First-principles data

Task: estimate the r²SCAN result for lanthanum palladium gold silicide (LaPdAuSi2) [I-4m2].
Answer: ε2 at 3 eV excluding the intraband (Drude) term 9.5 and ε2 at 5 eV excluding the intraband (Drude) term 8.0

Q: What does r2SCAN+rVV10 give for SnIr2Te2S [Pc]?
A: The magnetization M is 0.00 Bohr magnetons per atom.